Calculated properties

orthorhombic WAlSeS3 [Amm2, No. 38] was studied in SOGGA, where its Γ-point frequency of the computational cell's topmost phonon branch equals 440.6 1/cm. cubic Ba2TlTaO6 [Fm-3m, No. 225] was studied in r2SCAN+D3(BJ)-ATM, where its Γ-point frequency of the computational cell's topmost phonon branch equals 814.0 1/cm. orthorhombic AlB3As2P2 [Fmm2, No. 42] was studied in HSE, where its Γ-point frequency of the computational cell's topmost phonon branch equals 721.4 1/cm and its alloy formation enthalpy from the P-4m2 parent compounds B2AsP and Al2AsP equals 191.2 meV/atom. triclinic RbMgAsBr5Cl [P1, No. 1] was studied in r²SCAN, where its Γ-point frequency of the computational cell's topmost phonon branch equals 285.0 1/cm and its alloy formation enthalpy from the P312 parent compounds RbMgAsCl6 and RbMgAsBr6 equals -0.657 meV/atom. Zn6SeS5 [P31m] was studied in GGA-PBEsol, where its Γ-point frequency of the computational cell's topmost phonon branch equals 332.6 1/cm and its alloy formation enthalpy from the P63mc parent compounds ZnS and ZnSe equals 3.431 meV/atom. tetragonal Y4Se3OF4 [I4mm, No. 107] was studied in r²SCAN, where its Γ-point frequency of the computational cell's topmost phonon branch equals 616.4 1/cm. CaHfO3 [Cmcm] was studied in GGA-PBEsol, where its Γ-point frequency of the computational cell's topmost phonon branch equals 729.9 1/cm. In the lab, unstrained NiO (rhombohedral, R-3m) shows an ordered moment of 2 μB (for Ni, neutron diffraction). NiO [R-3m] (-1% uniaxial strain along [1-100]) was studied in GGA-PBEsol, where its Γ-point frequency of the computational cell's topmost phonon branch equals 431.5 1/cm, its maximum local spin moment equals 1.303 Bohr magnetons, its ΔE vs. the undeformed cell equals 0.477 meV/atom and its uniaxial stress σ (positive in tension) equals -1.739 GPa. Within SevenNet-l3i5 (machine-learned potential), Zn4Cd2SnO8 [I4/mmm] is found to have a Γ-point frequency of the computational cell's topmost phonon branch of 540.0 1/cm. Within GGA-PBEsol, rhombohedral LaTlSTe [R3m, No. 160] is found to have a Γ-point frequency of the computational cell's topmost phonon branch of 214.7 1/cm. Within r²SCAN, tetragonal Th2N2BrCl [P4mm, No. 99] is found to have a Γ-point frequency of the computational cell's topmost phonon branch of 673.5 1/cm and an alloy formation enthalpy from the P4/nmm parent compounds ThNCl and ThNBr of 6.305 meV/atom. Within r²SCAN, TlPF4 [C2] is found to have a Γ-point frequency of the computational cell's topmost phonon branch of 786.8 1/cm. CaBr2 [Fm-3m] was studied in r2SCAN+D3(BJ)-ATM, where its Γ-point frequency of the computational cell's topmost phonon branch equals 203.4 1/cm. tetragonal KAlSe2 [I-42d, No. 122] was studied in GGA-PBEsol, where its Γ-point frequency of the computational cell's topmost phonon branch equals 374.9 1/cm. tetragonal Ga4Sn2TeS [I-4, No. 82] was studied in HSE, where its Γ-point frequency of the computational cell's topmost phonon branch equals 248.4 1/cm and its alloy formation enthalpy from the I-42d parent compounds Ga2SnTe and Ga2SnS equals 12.71 meV/atom. tetragonal BaPbMnO4 [I4mm, No. 107] was studied in MACE-MPA-0 (machine-learned potential), where its Γ-point frequency of the computational cell's topmost phonon branch equals 453.8 1/cm. Within PET-OMat-S (machine-learned potential), Mg8Cu5AuGe2 [C2/m] is found to have a Γ-point frequency of the computational cell's topmost phonon branch of 272.6 1/cm and an alloy formation enthalpy from the R-3m parent compounds Mg4Au3Ge and Mg4Cu3Ge of -3.990 meV/atom. Within PET-OMAD-S (machine-learned potential), monoclinic Si2SnGe [Cc, No. 9] is found to have a Γ-point frequency of the computational cell's topmost phonon branch of 473.7 1/cm and an alloy formation enthalpy from the C2/c parent compounds SiGe and SiSn of 10.02 meV/atom.